Simulation summary

Q: What does DFT-HSE06 give for Si at the Ga position (Si(Ga)) in glassy Ga40O60 (mean across sites) (remark: this method missed its lab check; a learned potential made the glass; only 2 of 6 sites gave a value)?
A: The vertical charge transition level above the VBM, charge -1 to 0 is 1.44 eV and the vertical defect level below Ec, charge state -1 to 0 is 2.33 eV.

Task: estimate the DFT-HSE06 result for interstitial Cu in amorphous Si3N4 (mean over sites) (remark: this method missed its lab check in oxides; a learned potential made the glass).
Answer: vertical charge transition level above the VBM, charge 0 to +1 1.29 eV, vertical defect level below Ec, charge state 0 to +1 2.93 eV, vertical charge transition level above the VBM, charge 0 to -1 3.68 eV, vertical defect level below Ec, charge state 0 to -1 0.55 eV, vertical charge transition level above the VBM, charge -1 to 0 1.38 eV and vertical defect level below Ec, charge state -1 to 0 2.79 eV

Task: estimate the DFT-HSE06 result for Ga on Hf's site in amorphous HfO2 (mean over sites) (remark: this method missed its lab check; a learned potential made the glass; only 1 of 6 sites gave a value).
Answer: vertical charge transition level above the VBM, charge -1 to 0 0.04 eV and vertical defect level below Ec, charge state -1 to 0 5.68 eV